Calculations on Ti3TaC2 (space group R-3m) with DFT (r2SCAN) yield an elastic constant (C11) of 339 GPa, an elastic constant (C12) of 103 GPa, an elastic constant (C13) of 85.9 GPa, an elastic constant (C33) of 289 GPa, an elastic constant (C44) of 15.4 GPa and an elastic constant (C14) of 42.1 GPa.

Calculations on P4TaV (space group Cm, monoclinic) with DFT (r2SCAN) yield a formation energy of -0.7 eV/atom.

With PET-OMat-S (machine-learned potential), we obtain for BaCuInSn (space group R3m) (remark: without LO-TO splitting) a highest zone-center phonon of 148 cm-1.

Calculations on P migration by the interstitial mechanism in ZnTe (zinc-blende, charge -1) with DFT (r2SCAN) (remark: The final single points moved r2SCAN's barrier by -0.15 eV, so it depends on the k-points, or on which electronic state a run finds; this method missed its lab check) yield a migration barrier (at least along [1 0 -1]) of 0.49 eV.

With HLE16, we obtain for As3GaIn5Sb3 (space group P3m1, trigonal) a theoretical band gap of 0.0 eV.

As measured, CO2 (solid, Pa-3) at ambient pressure has a refractive index of 1.41 (at 589 nm). Calculations on carbon dioxide (space group Pbcn, orthorhombic) (at 1 GPa) with HSE06+BSE yield a binding energy of the lowest direct exciton of 4.282 eV and a refractive index at 589 nm with excitons of 1.538.

With optB88-vdW, we obtain for CdF6LiRb2 (space group Fm-3m, cubic) (+1% biaxial strain in the (001) plane) a volume of 15 Å³/atom.

With hybrid DFT (HSE06), we obtain for C2NaO2 (space group C2/m, monoclinic) a theoretical smallest direct gap of 3.813 eV.

Calculations on Al2La2O7Ra (space group I4/mmm, tetragonal) (temperature: 300, mass of: Ra, mass: 87.6) with Boltzmann equation in r2SCAN, with Ra's mass set to 87.6 yield a share of the lattice thermal conductivity that is tunnelling between modes at 300 K by the Boltzmann equation in r2SCAN, with one element's mass changed of 9.76 %, a share of the heat-carrying phonons' scattering that is by four-phonon collisions at 300 K by the Boltzmann equation in r2SCAN, with one element's mass changed of 13.3 %, a free path beyond which half of the heat is carried at 300 K by the Boltzmann equation in r2SCAN, with one element's mass changed of 52.0 nm, a lattice thermal conductivity along a at 300 K by the Boltzmann equation in r2SCAN, with one element's mass changed of 5.69 W/(m K), a lattice thermal conductivity along b at 300 K by the Boltzmann equation in r2SCAN, with one element's mass changed of 5.69 W/(m K) and a lattice thermal conductivity along c at 300 K by the Boltzmann equation in r2SCAN, with one element's mass changed of 5.14 W/(m K).

With DFT (r2SCAN), we obtain for IrSc2 (space group Fd-3m, cubic) a mean Bader charge (Sc) of 1.36 e and a mean Bader charge (Ir) of -2.52 e.

In the lab, Fe2O3 (haematite, R-3c) shows a mean surface energy of 1.357 J/m² (surface free energy in vacuo). Calculations on the (100) surface of Rh2O3(II)-type Fe2O3 (space group Pbcn) (3.4 Å film) with DFT (PBEsol) (remark: doubtful) yield a surface energy of 1.1 J/m2.

Calculations on CaMn2O6Y (space group Pmn2_1, orthorhombic) with r2SCAN+U (remark: metallic, and in good metals electrons carry most of the heat) yield a bulk over shear modulus of 2.41, a longitudinal sound speed of 7.52 km/s, a transverse sound speed of 3.89 km/s, a mean sound speed of 4.35 km/s, a Debye temperature of 586 K and a minimum lattice thermal conductivity of 1.7 W/(m K).

Calculations on BiLaO3 (space group R3c, rhombohedral) with DD-RSH-CAM with spin-orbit coupling yield a theoretical excess of the least direct gap over the band gap by DD-RSH-CAM of 0.04 eV.

Calculations on Mn2O7Sr4 (space group P2_1/c, monoclinic) with hybrid DFT (HSE06) yield a theoretical band gap of 3.6 eV.

Calculations on Cs2GaNaP2 (space group Ibam, orthorhombic) with r2SCAN+rVV10 yield a mean Bader charge (Cs) of 0.69 e, a mean Bader charge (Na) of 0.80 e, a mean Bader charge (Ga) of 0.76 e and a mean Bader charge (P) of -1.47 e.

Calculations on Si(110) on BP(110) with r2SCAN+rVV10 with HSE06 band edges yield a valence offset (film less substrate) of -0.0332 eV and a conduction offset (film less substrate) of -0.868 eV.